{"compound": "hexagonal TaMo₃C₂N₂", "space_group": "P-6m2", "system": "point defect Cl_{C}, on 1 of 8 sublattice sites", "method": "r2SCAN+SOC", "density of states N(E) averaged over approximately EF ± 0.4 eV [states/eV per atom]": 0.276}
{"compound": "orthorhombic Au₃AgIn₃Sb₂", "space_group": "C222₁", "method": "r²SCAN", "density of states N(E) averaged over approximately EF ± 0.4 eV [states/eV per atom]": 0.332, "total-energy difference E − E(ordered I-4m2) [meV atom⁻¹]": -4.188}
{"compound": "monoclinic Hf₂TiInC", "space_group": "P2/m", "method": "HSE06", "density of states N(E) averaged over approximately EF ± 0.4 eV [states/eV per atom]": 0.506}
{"compound": "rhombohedral BaAuZnIn", "space_group": "R3m", "method": "HSE03", "density of states N(E) averaged over approximately EF ± 0.4 eV [states/eV per atom]": 0.593}
{"compound": "hexagonal ZrPt₃Al₂", "space_group": "P6₃/mmc", "system": "point defect Ni_{Al}, on 1 of 12 sublattice sites", "method": "r²SCAN", "density of states N(E) averaged over approximately EF ± 0.4 eV [states/eV per atom]": 0.378}
{"compound": "MoMnNi14", "space_group": "P4/mmm", "system": "Fe substituting for Ni (site 1 of 5), 1 in 28", "method": "BEEF-vdW", "density of states N(E) averaged over approximately EF ± 0.4 eV [states/eV per atom]": 1.258, "spin polarisation of the electronic states near the Fermi level [%]": -29.49, "net magnetic moment of the simulation cell (spin only) [μ_B]": 19.49, "maximum atom-resolved spin moment [μ_B]": 3.362}
{"compound": "orthorhombic Ti₃MoCo₂Si₂Ge", "space_group": "Amm2", "method": "GGA-PBEsol", "density of states N(E) averaged over approximately EF ± 0.4 eV [states/eV per atom]": 0.599, "total-energy difference E − E(ordered Pm) [meV atom⁻¹]": 46.89}
{"compound": "orthorhombic LaRh₆In₅", "space_group": "Cmmm", "system": "point defect V_{Rh}× (13-fold site), periodic cell with 36 atoms", "method": "GGA-PBEsol", "density of states N(E) averaged over approximately EF ± 0.4 eV [states/eV per atom]": 0.428}